First-principles data

compound  space group  functional  result
chi-WCo$_3$  -  EAM (force field)  unit cell volume (Z = 2) 97.14 Å³
Na$_2$NbI$_6$  No. 148  r2SCAN+rVV10  unit cell volume (hexagonal axes, Z = 3) 985.8 Å³
NbO(PO$_4$) (niobium oxyphosphate)  No. 36  r²SCAN  conventional cell volume (28 atoms) 416.1 Å³
Ca$_2$PdRh  No. 225  LDA  unit cell volume 301.5 Å³; number of atoms in the cell 16; volume per atom 18.84 Å³